Simulation summary

| Crystal | Space group | Method | Vibrational entropy (50 K) [J/(mol K)] | Vibrational entropy (100 K) [J/(mol K)] | Vibrational entropy (200 K) [J/(mol K)] | Vibrational entropy (298 K) [J/(mol K)] | Vibrational entropy (600 K) [J/(mol K)] | Vibrational entropy (1000 K) [J/(mol K)] | expt. |
|---|---|---|---|---|---|---|---|---|---|
| SrRuO3 | P21/m | DFT-r2SCAN | 6.5 | 25.5 | 67.5 | 103.0 | 179.0 | 240.0 | - |
| IrFeSrO₆ | No. 149 | r²SCAN+U | 17.1 | 54.0 | 127.8 | 189.9 | 325.8 | 434.7 | - |
| melilite-type Be₂Sm₂GeO₇ | - | DFT-r2SCAN | 11 | 44 | 124 | 197 | 365 | 506 | - |
| TiFeBiSrO₆ | No. 146 | r²SCAN+U | 18 | 61 | 149 | 222 | 376 | 499 | - |
| CrInTeO₆ | No. 163 | r²SCAN+U | 6.3 | 29.7 | 89.1 | 145.8 | 275.4 | 383.4 | - |
| Ni₂PrB₂C | No. 139 | DFT-r2SCAN | 7.2 | 31.2 | 82.2 | 124.2 | 213.0 | 285.6 | - |
| Zn5SeS4 | I-4m2 | DFT-r2SCAN | 35 | 102 | 222 | 308 | 474 | 600 | - |
| AlLaTeO₆ | No. 163 | DFT-r2SCAN | 11.7 | 38.7 | 100.8 | 157.5 | 287.1 | 395.1 | - |
| Cd₂GeAs₄ | No. 62 | DFT-r2SCAN | 42.7 | 107.1 | 203.7 | 268.1 | 387.1 | 475.3 | - |
| C₇H₅CuN₃O₂ | No. 62 | r²SCAN+rVV10 | 27 | 72 | 153 | 221 | 396 | 567 | - |
| bismuth indate (BiInO3) | No. 33 | DFT-r2SCAN | 13.5 | 39.0 | 88.0 | 126.5 | 205.5 | 267.5 | - |
| Pd₂CsF₅ | No. 74 | DFT-r2SCAN | 38.4 | 94.4 | 185.6 | 252.0 | 381.6 | 481.6 | - |
| potassium silicide (KSi) | No. 142 | DFT-r2SCAN | 10.4 | 28.8 | 55.4 | 73.4 | 106.8 | 132.0 | - |
| Nd₃WO₉B | No. 173 | DFT-r2SCAN | 21 | 74 | 185 | 276 | 479 | 645 | - |
| GaAlS3 | Cmc21 | r²SCAN+rVV10 | 8.5 | 32.0 | 83.0 | 123.5 | 204.5 | 266.5 | - |
| Gd3YO6 | R-3 | DFT-r2SCAN | 16 | 59 | 151 | 227 | 384 | 507 | - |
| Sm3MnAlS7 | P63 | DFT-r2SCAN | 37 | 116 | 259 | 364 | 562 | 713 | - |
| Cu₃PSe₂S₂ | No. 31 | DFT-r2SCAN | 31.2 | 91.2 | 189.6 | 259.2 | 392.0 | 492.0 | - |
| SnMn₂Sr₂O₈ | No. 12 | r²SCAN+U | 13 | 53 | 151 | 239 | 433 | 592 | - |
| CaCu5-type Cu₅La | - | DFT-r2SCAN | 25.8 | 82.8 | 169.2 | 225.0 | 327.6 | 403.2 | - |
| ordered Zr₀.₅Ti₀.₅O₂ | No. 13 | DFT-r2SCAN | 1.5 | 8.7 | 29.1 | 48.6 | 92.4 | 128.7 | ZrTiO4 (Pbcn): standard entropy = 116.7 J/(mol K) (298 K) |
| BaPtAs₂O₈ | No. 147 | DFT-r2SCAN | 25 | 77 | 174 | 252 | 426 | 569 | - |
| C₈H₂₄Cl₄N₂Pb | No. 36 | r²SCAN+rVV10 | 94 | 218 | 402 | 534 | 854 | 1178 | - |
| Sm₂OSeF₂ | No. 176 | DFT-r2SCAN | 13.2 | 48.0 | 114.6 | 164.4 | 262.2 | 337.2 | - |
| Li2GeO3 | Cmc21 | DFT-r2SCAN | 3.6 | 17.4 | 55.8 | 93.0 | 178.2 | 250.2 | - |
| alpha-Ga₄GeO₈ | - | DFT-r2SCAN | 8 | 43 | 131 | 214 | 402 | 558 | - |
| ZnLaSbO | No. 129 | DFT-r2SCAN | 20.4 | 54.4 | 106.8 | 142.4 | 209.2 | 259.6 | - |
| LaMg3As3 | R-3 | r²SCAN+rVV10 | 21.0 | 72.8 | 162.4 | 225.4 | 342.3 | 430.5 | - |
| Sr2InMoO6 | P21/c | r²SCAN+U | 16 | 62 | 156 | 230 | 386 | 508 | - |
| MgSe₂O₇ | No. 2 | DFT-r2SCAN | 19 | 59 | 136 | 201 | 342 | 461 | - |
| Ba₂BN₂F | No. 62 | DFT-r2SCAN | 21.0 | 60.0 | 124.2 | 169.2 | 259.2 | 330.6 | - |
| Rb6CaI8 | R-3 | r²SCAN+rVV10 | 219 | 435 | 681 | 828 | 1088 | 1278 | - |